r²SCAN run on Ir3Rh3Zr2 (#47) finished: single-crystal elastic constant C44 = 179 GPa, single-crystal elastic constant C55 = 179 GPa, single-crystal elastic constant C66 = 185 GPa
r²SCAN+U run on farringtonite-type Co3P2O8 (#14) (remark: without scattering by spins) finished: κL along a at room temperature (BTE, r2SCAN+U) = 4.73 W/m·K, κ_lat,b (300 K, BTE, r²SCAN+U) = 2.86 W/m·K, phonon thermal conductivity in the c direction at room temperature from the BTE with r2SCAN+U force constants = 4.46 W/m·K, lattice thermal conductivity along the most conductive direction at room temperature (BTE, r2SCAN+U) = 4.94 W/m·K, orientation-averaged κph at room temperature with all elements monoisotopic (Boltzmann transport, r2SCAN with a Hubbard U correction) = 3.79 W/m·K
N12 run on Al5P2AsSb2 (#160), ordered R3m structure with 21% unlike-atom pairs (remark: doubtful: it includes the strain energy of another functional's geometry) finished: E − E(R3m order, 29% unlike pairs) = -0.261 meV per atom
WC run on TiHfCN (#51) (remark: doubtful: it includes the strain energy of another functional's geometry) finished: formation energy = -1.2 eV atom⁻¹
r²SCAN run on Cu2PtMg (#119) finished: formation energy = -0.4 eV atom⁻¹
GW (G0W0 from r²SCAN) run on NaAl(PO4)F (C2/c) finished: computed minimum direct energy gap = 9.72 eV, quasiparticle renormalization factor Z at the VBM = 0.83, quasiparticle weight at the conduction band minimum = 0.88
HISS run on Al5Co4Ru (#123) finished: computed band-gap energy = 0.0 eV
HSE run on rhombohedral BaTiO3 (R3m), interstitial Ti finished: zero-phonon line (ZPL) for hole capture at q = +3 = 2.23 eV, Franck-Condon shift dFC for capture of a hole by a center of charge +3 = 0.84 eV, PL peak position for radiative hole capture by the +3 charge state = 1.39 eV, free-to-bound emission linewidth at room temperature (hole capture in charge state +3) = 0.59 eV
r²SCAN+rVV10 run on Ga3NP2 (Imm2), (010) surface, 10.9 Å film finished: conduction band minimum below the vacuum level = 4.7 eV
r²SCAN+rVV10 run on Bi2In6Co (#189) finished: 3d-projected electron count per Co site in the occupied bands = 8.0, band center ε_3d − EF of occupied Co states = -1.43 eV, 5s-projected electron count per In site in the occupied bands = 1.3, band center ε_5s − EF of occupied In states = -4.95 eV, 5p-projected electron count per In site in the occupied bands = 1.8, 6s-projected electron count per Bi site in the occupied bands = 1.7
r²SCAN run on VW2Ir3 (Pmmm) finished: mean Bader effective charge QB of V = 1.16 e, mean Bader effective charge QB of W = 0.90 e, mean Bader effective charge QB of Ir = -0.99 e
r²SCAN run on ZnRhNi2C (#123) finished: electric field gradient Vzz at Zn = 3.16 ×10²¹ V/m², zinc electric field gradient (EFG) asymmetry parameter = 0.00, Zn NQCC (absolute value) = 9.33 MHz, maximum zinc nuclear quadrupole resonance (NQR) frequency = 2.80 MHz, electric field gradient Vzz at C = 0.01 ×10²¹ V/m²
r²SCAN+U run on MoAlSr2O6 (#139) finished: bulk modulus K = 184 GPa
r²SCAN run on Fe3Se8 (#148) finished: volumetric mass density = 5.76 g/cm^3
r²SCAN run on CrAl3 (C2/m) finished: single-crystal elastic constant C46 = 0.1 GPa
r²SCAN run on Li2Cr2O7·2H2O (C2/c) finished: average QTAIM atomic volume of Li = 3.2 Å³, average QTAIM atomic volume of Cr = 7.3 Å³, average QTAIM atomic volume of O = 16.9 Å³, average QTAIM atomic volume of H = 1.9 Å³
rVV10 run on HoMnO3 (P63cm) finished: bulk modulus K = 159 GPa
r²SCAN run on ZrHf7O16 (#1) finished: ε_inf = 4.74, phonon contribution to the static permittivity = 17.4, n = 2.18, birefringence = 0.054, reflectance in the transparent region below the gap = 0.137, electronic contribution to the polarizability = 35.5 Å³ per formula unit
r²SCAN+U+rVV10 run on Mn2CdCs3Cl9 (#164) finished: electric field gradient Vzz at Cd = -0.151 ×10²¹ V/m², cadmium electric field gradient (EFG) asymmetry parameter = 0.00, electric field gradient Vzz at Mn = 0.053 ×10²¹ V/m², manganese electric field gradient (EFG) asymmetry parameter = 0.00, Mn NQCC (absolute value) = 0.422 MHz, maximum manganese nuclear quadrupole resonance (NQR) frequency = 0.127 MHz
r²SCAN run on In2Mg3Li3 (#160) finished: 5s-projected electron count per In site in the occupied bands = 1.5, band center ε_5s − EF of occupied In states = -5.81 eV, 5p-projected electron count per In site in the occupied bands = 3.8, band center ε_5p − EF of occupied In states = -2.04 eV
r²SCAN run on γ-Ca2GeO4 finished: slope of Eg(T) at room temperature = -0.92 meV/K, zero-point renormalization of the band gap = -596 meV, band-gap renormalisation ΔEg at room temperature = -741 meV, band gap shift ΔEg at room temperature relative to 0 K = -145 meV, mean ε∞ = 3.00
HSE run on CrMn3P6Te2O24 (#1) finished: magnitude of the largest Mn magnetic moment within atomic spheres = 4.16 μ_B, magnitude of the largest Cr magnetic moment within atomic spheres = 2.41 μ_B
MACE-MPA-0 (machine-learned potential) run on Sc3PSe2 (#15) finished: formation energy = -1.6 eV atom⁻¹
r²SCAN+SOC run on AlB2-type HfB2 (P6/mmm), holes (remark: The undoped crystal's own electrons and holes change the coefficient by 10 μV/K or more up to 10²¹ per cm³ at 300 K, up to 10²¹ at 600 K and up to 10²¹ at 900 K, and the second set's often at heavier doping and lower temperature too. Those values, of which some even have their sign reversed, hang on the overlap, and on giving electrons and holes the same relaxation time. r2SCAN can close a real gap. HSE06 gives these bands no gap) finished: Seebeck coefficient at 900 K and a carrier concentration of 1e+18 cm⁻³ = -32 μV/K, Seebeck coefficient at 900 K and a carrier concentration of 1e+19 cm⁻³ = -32 μV/K, Seebeck coefficient at 900 K and a carrier concentration of 1e+20 cm⁻³ = -33 μV/K, Seebeck coefficient at 900 K and a carrier concentration of 1e+21 cm⁻³ = -36 μV/K